Simulation summary

* AuRhS2 [No. 15]: DFT-r2SCAN average volume per atom 18.5 Å³/atom
* MgSnAsP [No. 24]: r²SCAN+rVV10 average volume per atom 26.0 Å³/atom
* TaW2MoP4 [No. 187]: DFT-r2SCAN average volume per atom 14.8 Å³/atom
* Rb3La2PuS6 [No. 12]: r²SCAN+rVV10 average volume per atom 29.7 Å³/atom